First-principles data

baddeleyite-structured hafnium oxide (−111) with a CuAu(101) overlayer by r2SCAN+rVV10 -> equilibrium interfacial distance d0 1.96 Å
Sn(100) on Ga2O3(100) (β-gallia structure) by r2SCAN+rVV10 -> equilibrium interfacial distance d0 3.10 Å
Zr(0001) on LaOCl(001) (matlockite structure) by r2SCAN+rVV10 -> equilibrium interfacial distance d0 1.91 Å
β-gallia-structured gallium oxide (010) with a CuPd(110) overlayer by r2SCAN+rVV10 -> equilibrium interfacial distance d0 2.00 Å
SnO2-terminated barium stannate (001) with a platinum(001) overlayer by r2SCAN+rVV10 -> equilibrium interfacial distance d0 2.13 Å
Ir(001) on Ta2O5(111) (B-type pentoxide structure) by r2SCAN+rVV10 -> equilibrium interfacial distance d0 1.66 Å
Rh(111) on La2SiO5(100) (X1 oxyorthosilicate structure) by r2SCAN+rVV10 -> equilibrium interfacial distance d0 2.29 Å
hafnium silicate (101) with an iridium(001) overlayer by r2SCAN+rVV10 -> equilibrium interfacial distance d0 2.09 Å